Simulation summary

Ba3Au3In8 (C2/m, monoclinic) was studied in r²SCAN, where its average Bader volume of Ba equals 26.9 Å^3, its average Bader volume of Au equals 29.6 Å^3 and its average Bader volume of In equals 26.4 Å^3.

SrFePdP (P4/nmm, tetragonal) was studied in r²SCAN, where its average Bader volume of Sr equals 18.5 Å^3, its average Bader volume of Fe equals 11.9 Å^3, its average Bader volume of Pd equals 24.3 Å^3 and its average Bader volume of P equals 24.2 Å^3.

Within r²SCAN+rVV10, Rb6I2BrCl3 (C2/m, monoclinic) is found to have an average Bader volume of Rb of 29.7 Å^3, an average Bader volume of I of 60.3 Å^3, an average Bader volume of Br of 50.1 Å^3 and an average Bader volume of Cl of 41.3 Å^3.

Within r²SCAN, Ga2Al2Sn (P4/mbm, tetragonal) is found to have an average Bader volume of Ga of 20.6 Å^3, an average Bader volume of Al of 14.6 Å^3 and an average Bader volume of Sn of 25.0 Å^3.